Simulation summary

Within GGA-PBE, Mn₅GeSi₂ (Amm2) is found to have a unit cell volume of 408.6 Å³ and a number of atoms in the cell of 32.

Within PET-OMAD-S (machine-learned potential), Y3C (Immm) is found to have a unit cell volume of 197.2 Å³ and a number of atoms in the cell of 8.

Within GGA-PBEsol, SrMg₂N₂ (P3̄m1) is found to have a unit cell volume (5 atoms) of 71.27 Å³.

AZTS (I4̄) was studied in HSE, where its unit cell volume equals 372.7 Å³ and its number of atoms in the cell equals 16.

Within r2SCAN+rVV10, La₅Cu₄Zn (P4/mmm) is found to have a unit cell volume (10 atoms) of 242.6 Å³.

gamma′-trinickel aluminide (Pm3̄m) was studied in GGA-PBEsol, where its unit cell volume (Z = 1) equals 43.64 Å³.

Cd₄Pb₂SeS₅ (P3m1) was studied in DFT-LDA, where its unit cell volume equals 329.5 Å³ and its number of formula units Z equals 1.

Fr₆H₅F (C2/m) was studied in r2SCAN+rVV10, where its unit cell volume (24 atoms) equals 763.7 Å³ and its volume per atom equals 31.82 Å³.